Simulation summary

We ran HSE06 on Mn2FePt9 in P-3m1 and found that its cell volume (Z = 1) is 179.0 Å³ and its volume per atom is 14.92 Å³.

When Al2Ni in Pnma, no. 62 is calculated with r2SCAN, the cell volume (12 atoms) is 156.7 Å³.

We ran r²SCAN+SOC on TiTa2Nb2 in C2/m and found that its cell volume (10 atoms) is 178.3 Å³.

When Zn5Ag3Al4 in Cm, no. 8 is calculated with PBEsol, the cell volume is 370.8 Å³ and the number of atoms in the cell is 24.

When Sn3ZnTe4 in R-3m, no. 166 is calculated with PBEsol, the cell volume (hexagonal axes, Z = 3) is 690.9 Å³.

When Hf2Ti3In in Pmc21, no. 26 is calculated with r2SCAN, the cell volume is 237.6 Å³, the number of atoms in the cell is 12 and the volume per atom is 19.80 Å³.

We ran optB86b-vdW on CaInN in P4/nmm and found that its cell volume is 108.9 Å³, its number of formula units Z is 2 and its volume per atom is 18.15 Å³.

When BAlSbAs in Cm, no. 8 is calculated with PET-MAD-S 1.6 (machine-learned potential), the cell volume (Z = 8) is 665.0 Å³ and the volume per atom is 20.78 Å³.

When ScRuGa in Cmcm, no. 63 is calculated with MACE-MPA-0 (machine-learned potential), the cell volume (12 atoms) is 206.4 Å³ and the volume per atom is 17.20 Å³.

We ran r2SCAN on Mg4P6Sb12S in I-43m, no. 217 and found that its cell volume is 1494 Å³ and its number of formula units Z is 2.

We ran HSE06 on A15 Fe and found that its cell volume (8 atoms) is 101.9 Å³.

We ran HSE06 on CdHgO2 in P63/mmc, no. 194 and found that its cell volume is 133.0 Å³ and its number of formula units Z is 2.

We ran MACE-MPA-0 (machine-learned potential) on MgSiP2 in R-3m, no. 166 and found that its cell volume (hexagonal axes) is 199.0 Å³, its number of formula units Z is 3 and its volume per atom is 16.58 Å³.

We ran r²SCAN+rVV10 on chalcopyrite BeSnAs2 in I-42d, no. 122 and found that its cell volume (Z = 4) is 352.0 Å³.

We ran r²SCANh on Li4Cu2Se3 in P-3m1, no. 164 and found that its cell volume (Z = 1) is 150.8 Å³.

We ran PET-MAD-S 1.6 (machine-learned potential) on CdAlBr5 in Immm, no. 71 and found that its cell volume is 422.5 Å³ and its number of formula units Z is 2.